Calculated properties

formula	symmetry	theory	remark	result
tetragonal NbNiCu	I4mm	MACE-MPA-0 (machine-learned potential)	-	volume of the conventional unit cell (6 atoms) 82.03 Å³; volume per atom 13.67 Å³
tetragonal Ba2SeTe	P4/mmm	PBEsol	-	unit cell volume 154.5 Å³; number of formula units Z 1
tetragonal LaOBr (lanthanum oxide bromide)	P4/nmm	HSE06	doubtful: it relaxed to a cell whose proportions differ from the given one's by over 8%	unit cell volume (6 atoms) 140.6 Å³
rhombohedral VCo2Si3	R3m	PBEsol	-	unit cell volume (hexagonal axes) 230.0 Å³; number of atoms in the cell 18
trigonal Ba3MnNb2O9 (barium manganese niobate)	P-3m1	PBE+U	-	volume of the unit cell (15 atoms) 218.1 Å³; volume per atom 14.54 Å³
Al2NP	Pmn21	SOGGA11	-	conventional cell volume (Z = 2) 116.0 Å³
orthorhombic ordered CoS0.25Se0.75	Pmn21	PBEsol	-	unit cell volume (16 atoms) 242.2 Å³; volume per atom 15.14 Å³
monoclinic YCu5S4	P2/c	r2SCAN+rVV10	-	volume of the conventional unit cell 332.4 Å³; number of atoms in the cell 20
CaAl2Si2O7(OH)2·H2O	Cmcm	revPBE+D3	-	unit-cell volume 680.2 Å³; number of formula units Z 4
monoclinic CaLu2HfO6	Pc	r2SCANh	-	conventional cell volume 257.0 Å³; number of formula units Z 2
tetragonal VFe	P4/nmm	PET-OMat-S (machine-learned potential)	-	conventional cell volume (4 atoms) 48.69 Å³
orthorhombic Rb2TlAs	Amm2	SevenNet-0 (machine-learned potential)	-	volume of the unit cell (Z = 2) 332.8 Å³
orthorhombic Al5N2AsSb2	Imm2	r²SCAN	-	unit cell volume (Z = 2) 346.7 Å³
K2HgGeSe4	I-42m	PET-OMat-S+D3(BJ) (machine-learned potential)	-	unit cell volume (16 atoms) 433.8 Å³
tetragonal Sc9In3N2	P4/mmm	r2SCAN+rVV10	-	conventional cell volume 267.1 Å³; number of formula units Z 1
Zr3InC	Pm-3m	r2SCAN-L	-	unit cell volume 95.48 Å³; number of formula units Z 1